formula & space group & functional & remark & magnetic moment [μB per formula unit] \\
\hline
La$_{6}$Co$_{2}$Pd & P$\bar{3}$1m & r2SCAN+rVV10 & - & 0.00 \\
Sr$_{4}$AsI$_{5}$ & P2/m & vdW-DF-cx & - & 0.00 \\
Sc$_{4}$Mn$_{2}$Ni$_{2}$Ge$_{3}$ & Cmcm & PBE & another spin order may be lower & 4.8 \\
VMoO$_{5}$ & P4/n & r2SCAN & - & 0.00 \\
GaCrTe$_{3}$ & R$\bar{3}$ & r2SCAN+rVV10 & the magnetic order is undecided & 3.0 \\
Hf$_{2}$Zr$_{2}$O & C2/m & PBEsol & - & 0.00 \\
NbTe$_{2}$ & P6$_{3}$/mmc & r2SCAN+D4 & the magnetic order is undecided & 0.91 \\
BaLa$_{5}$Ga$_{3}$ & P4 & r2SCAN & the magnetic order is undecided & 1.13 \\
Eu$_{2}$H$_{2}$ICl & P4mm & r2SCAN & - & 14.00 \\
Na$_{2}$FePo$_{2}$ & Ibam & r2SCAN+rVV10 & - & 0.00 \\
UAs$_{2}$ & P4/nmm & B3LYP & in its own antiferromagnetic order & 0.00 \\
K$_{3}$MnO$_{4}$ & I$\bar{4}$2m & PBEsol+SOC & other calculations of this phase find no net moment & 2.00 \\
tetragonal CaTiO$_{3}$ & - & HSE06 & - & 0.00 \\
In$_{6}$IrO$_{12}$ & R$\bar{3}$ & r2SCAN & - & 0.00 \\
BeIBr & Pmc21 & rev-vdW-DF2 & - & 0.00 \\
Y$_{2}$MgVO$_{6}$ & R$\bar{3}$ & r2SCAN+U & - & 1.0 \\